Computed values

formula  symmetry  case  method  remark  result  observed
lanthanum tantalum nitride LaTaN₂  R-3m, rhombohedral  -  DFT-HSE06  -  calculated E_gap with SO coupling 0.00 eV  -
LaMgIr2Ga2  P-3m1  -  DFT-r2SCAN  -  calculated E_gap with SO coupling 0.00 eV  -
Na₂SrSn₄ intermetallic  C2/c, monoclinic  -  DFT-HSE06  -  calculated E_gap with SO coupling 0.00 eV  -
Ge₁.₅Si₁.₅N₄  P6₃/m, hexagonal  substitutionally disordered alloy  DFT-HSE06  -  calculated E_gap with SO coupling 4.86 eV; calculated minimum direct band gap 4.92 eV  -
CrNpOSe₂  C2/m, monoclinic  -  DFT-r2SCAN  -  calculated E_gap with SO coupling 0.00 eV  -
CeNSb  P4/nmm, tetragonal  -  DFT-HSE06  -  calculated E_gap with SO coupling 0.00 eV  -
rubidium lead magnesium fluoride Rb₄PbMg₃F₁₂  Im-3m, cubic  -  DFT-HSE06  -  calculated E_gap with SO coupling 6.13 eV  -
NiPd₁₂Au₆ intermetallic  R-3, rhombohedral  -  DFT-r2SCAN  -  calculated E_gap with SO coupling 0.00 eV  -
As₄HfNi₂Pd₂Ti₂  Pm, monoclinic  -  DFT-HSE06  -  calculated E_gap with SO coupling 0.00 eV  -
ytterbium nickel boride Yb₂Ni₃B₆  Cmmm, orthorhombic  -  DFT-r2SCAN  -  calculated E_gap with SO coupling 0.00 eV  -
Cu₂SiSe₂.₂₅S₀.₇₅  Cc, monoclinic  substitutionally disordered alloy  DFT-HSE06  -  calculated E_gap with SO coupling 1.60 eV; calculated bowing parameter b of the energy gap 0.23 eV  -
Ca₂PtCu intermetallic  P2₁/m, monoclinic  -  DFT-r2SCAN  -  calculated E_gap with SO coupling 0.00 eV  -
barium indium bismuth arsenide Ba₂InBiAs  P2₁/m, monoclinic  -  r²SCAN+rVV10  -  calculated E_gap with SO coupling 0.00 eV  -
scandium indium sulfide Sc₃InS₆  I4₁/amd, tetragonal  -  DFT-HSE06  -  calculated E_gap with SO coupling 1.84 eV; ρ 3.19 g/cm3; ΔE vs. competing phases 6 meV atom⁻¹  -
Fe₃Sn₄ intermetallic  C2/m, monoclinic  -  DFT-r2SCAN  -  calculated E_gap with SO coupling 0.00 eV  -
Na3Pu3TaS8  R-3m  -  DFT-r2SCAN  -  calculated E_gap with SO coupling 0.00 eV  -
Y3MgRhIr2Sn2  Amm2  -  DFT-r2SCAN  -  calculated E_gap with SO coupling 0.00 eV  -
Ba₀.₇₃₃Sr₀.₂₆₇S₃  P-42₁m, tetragonal  substitutionally disordered alloy  DFT-HSE06  -  calculated E_gap with SO coupling 2.48 eV; calculated bowing parameter b of the energy gap -0.01 eV  -
TiNiPdPt intermetallic  I-4m2, tetragonal  -  DFT-r2SCAN  -  calculated E_gap with SO coupling 0.00 eV  -
L12 Pt₃Pu  -  -  DFT-r2SCAN  -  calculated E_gap with SO coupling 0.00 eV  band gap 0 eV (AuCu3 type, metallic, no gap)
(Ag₀.₇₅Cu₀.₂₅)₂CdSiS₄  Pmn2₁, orthorhombic  substitutionally disordered alloy  DFT-HSE06  -  calculated E_gap with SO coupling 2.20 eV; calculated bowing parameter b of the energy gap 0.17 eV  -
Sb₂Te₃  Fdd2, orthorhombic  -  r²SCAN+rVV10  -  calculated E_gap with SO coupling 0.00 eV  Sb2Te3 (phase not stated): band gap 0.3 eV (approximate value, p-type)
BaSrAu  C2/m  -  r²SCAN+rVV10  -  calculated E_gap with SO coupling 0.00 eV  -
CdSn₀.₉Si₀.₁P₂  I-42d, tetragonal  substitutionally disordered alloy  DFT-HSE06  -  calculated E_gap with SO coupling 1.32 eV  -
terbium rhodium antimonide Tb₄Rh₇Sb₆  Im-3m, cubic  -  DFT-r2SCAN  4f levels left out  calculated E_gap with SO coupling 0.00 eV  -
strontium copper tin arsenide Sr₂Cu₄SnAs₃  P-4m2, tetragonal  -  DFT-r2SCAN  -  calculated E_gap with SO coupling 0.00 eV  -
Tl4Y3NpS8  R-3m  -  r²SCAN+rVV10  -  calculated E_gap with SO coupling 0.95 eV  -
SrNi₂Bi₂ intermetallic  I4/mmm, tetragonal  -  DFT-HSE06  -  calculated E_gap with SO coupling 0.00 eV  -
TlIn6Al8IrO24  P2/m  -  r²SCANh  -  calculated E_gap with SO coupling 1.65 eV; ρ 6.51 g/cm3; ΔE vs. competing phases 60 meV atom⁻¹  -
tantalum ruthenium arsenide TaRuAs  P-6m2, hexagonal  -  DFT-HSE06  -  calculated E_gap with SO coupling 0.00 eV  -
barium nickel palladium antimonide BaNiPdSb₂  I-4m2, tetragonal  -  DFT-HSE06  -  calculated E_gap with SO coupling 0.00 eV  -
Ba₃Pt₃Zn intermetallic  C2/m, monoclinic  -  DFT-r2SCAN  -  calculated E_gap with SO coupling 0.00 eV  -